crystal & space group & functional & ⟨d$_{NN}$⟩ (Li site, 8-fold coordination) [Å] \\
\hline
LiAgPbSe$_2$ & #13 & r²SCAN & 2.888 \\